DFT results

In the lab, Cu2ZnSnSe4 (I-4) at ambient pressure shows a thermal conductivity of 3.2 W/(m K). PET-OMAD-S (machine-learned potential) gives kesterite Cu2ZnSnSe4 (space group I-4) (at 1.5 GPa) an average lattice thermal conductivity at 300 K of 6.497 W/(m·K), a κ_ph(300 K) perpendicular to the c axis of 6.463 W/(m·K), a phonon thermal conductivity along the c-axis at 300 K of 6.564 W/(m·K) and an orientation-averaged phonon thermal conductivity at 300 K for isotopically pure material of 6.589 W/(m·K).
r2SCAN predicts that Rb2Mg(SeO4)2·6H2O (space group P21/c) has a hull distance of 0.0 meV per atom, a cohesion energy of 3.74 eV/atom and a mass density of 2.71 g cm⁻³.
r2SCAN predicts that monoclinic zinc beryllium selenide ZnBeSe2 (space group Cm) has a Raman shift of the strongest line of 185 cm-1, an integrated intensity of the strongest Raman line as a percentage of the total of 29, a Raman efficiency (strongest line) of 160 ×10⁻⁹ per cm per sr, a total Raman efficiency S_tot of 550 ×10⁻⁹ per cm per sr and a Tr(ε_∞)/3 of 5.99.
r2SCAN+rVV10 predicts that hexagonal InYSeS (space group P-6m2) has a bulk modulus divided by modulus of rigidity of 1.83, a longitudinal elastic wave velocity (v_l) of 4.00 km/s, a shear-wave speed c_s of 2.25 km/s, a v_m of 2.51 km/s, a Debye temperature of 250 K and a κ_min of 0.53 W/(m·K).
r2SCAN gives monoclinic WAs2 (tungsten diarsenide) (space group C2/m) a reflectivity for light of wavelength 450 nm of 45 %, a reflectivity for light of wavelength 550 nm of 45 %, a reflectivity for light of wavelength 633 nm of 45 % and a reflectivity for light of wavelength 650 nm of 45 %.
r2SCAN predicts that monoclinic double perovskite HoSr2SbO6 has a one-dimensional r.m.s. amplitude of vibration of strontium atoms at 0 K of 0.041 Å, a one-dimensional r.m.s. amplitude of vibration of holmium atoms at 0 K of 0.029 Å, a one-dimensional r.m.s. amplitude of vibration of antimony atoms at 0 K of 0.027 Å and a one-dimensional r.m.s. amplitude of vibration of oxygen atoms at 0 K of 0.059 Å.
In experiments on unstrained BaTiO3 (P4mm), the electronic permittivity is 5.8 (from n squared) and the refractive index is 2.4 (average). PBEsol predicts that rhombohedral barium titanium oxide (uniaxial strain ∥ [11-20]: +0.75%) has a lowest ω_opt(Γ) (< 0 if imaginary) of 137.4 cm-1, an average ε_∞ of 5.989 and an orientationally averaged refractive index in the long-wavelength limit of 2.447.
r2SCAN predicts that orthorhombic holmium palladium germanide HoPdGe (space group Pmmn) has a distance between the nearest palladium and germanium atoms of 2.53 Å, a distance between the nearest holmium and palladium atoms of 2.92 Å and a distance between the nearest holmium and germanium atoms of 2.98 Å.
r2SCAN gives tetragonal NbSiAs (100) (space group P4/nmm) (terminated by half a plane of NbSiAs over NbSiAs) a displacement of surface silicon atoms away from the middle of the slab of -0.05 Å, a displacement of surface niobium atoms away from the middle of the slab of -0.20 Å and a displacement of surface arsenic atoms away from the middle of the slab of -0.11 Å.
r2SCAN gives tetragonal zinc silicide Zn8Si (space group I4/mmm) a number of electrons in occupied 3d states per Zn atom of 10, a centroid of the occupied Zn 3d PDOS (E_F = 0) of -7.98 eV, a number of electrons in occupied 3p states per Si atom of 3.9 and a centroid of the occupied Si 3p PDOS (E_F = 0) of -4.23 eV.
r2SCAN gives hexagonal Sr-Rh-Ga compound SrRhGa3 (space group P6_3/mmc) a plasma energy of 4.57 eV, a r.m.s. Fermi speed of 5.30 ×10⁵ m/s, an interconnect figure of merit ρλ of 13.3 ×10⁻¹⁶ Ω m², a ħω_p,min of 3.79 eV, a maximum plasma frequency of 4.91 eV and a resistivity scaling figure of merit ρλ for the best axis of 11.7 ×10⁻¹⁶ Ω m².
r2SCAN gives CuWO3F2 (space group P21/m) (at 600 K) a lattice contribution to the thermal conductivity parallel to a of 2.6 W/(m·K), a lattice thermal conductivity along [010] of 1.6 W/(m·K) and a lattice thermal conductivity κ_l in the c direction of 2.4 W/(m·K).